{"formula": "Zr₄Cr₄Si₇", "sg": "No. 139", "xc": "r²SCAN", "shear modulus [GPa]": 105, "Young's modulus [GPa]": 250, "Poisson ratio": 0.19, "density [g/cm³]": 5.57, "hydrostatic bulk modulus [GPa]": 135, "universal anisotropy index": 0.01}
{"formula": "Zr₂VAuN", "sg": "No. 123", "xc": "r²SCAN", "shear modulus [GPa]": 97.0, "Young's modulus [GPa]": 246, "Poisson ratio": 0.27, "density [g/cm³]": 9.21, "hydrostatic bulk modulus [GPa]": 174, "universal anisotropy index": 0.18}
{"formula": "CsCd₄As₃", "sg": "No. 123", "xc": "r2SCAN+rVV10", "shear modulus [GPa]": 18.3, "Young's modulus [GPa]": 46.4, "Poisson ratio": 0.27, "density [g/cm³]": 6.14, "hydrostatic bulk modulus [GPa]": 32.0, "universal anisotropy index": 0.53}
{"formula": "pyrochlore Tm₂Mn₂O₇", "xc": "r2SCAN+U", "shear modulus [GPa]": 128, "Young's modulus [GPa]": 321, "Poisson ratio": 0.25, "density [g/cm³]": 7.87, "hydrostatic bulk modulus [GPa]": 217, "universal anisotropy index": 0.00}
{"formula": "Li2FeSiO4", "sg": "Pmn21", "xc": "r2SCAN+U", "shear modulus [GPa]": 48, "Young's modulus [GPa]": 124}
{"formula": "LiCaZn", "sg": "No. 12", "xc": "r²SCAN", "shear modulus [GPa]": 11, "Young's modulus [GPa]": 30}
{"formula": "6H-BaTcO3", "sg": "P63/mmc", "xc": "r²SCAN", "shear modulus [GPa]": 74.2, "Young's modulus [GPa]": 189, "Poisson ratio": 0.28, "density [g/cm³]": 6.94, "hydrostatic bulk modulus [GPa]": 141, "universal anisotropy index": 0.04}
{"formula": "CuHgTe₂", "sg": "No. 122", "xc": "r²SCAN", "shear modulus [GPa]": 11, "Young's modulus [GPa]": 32}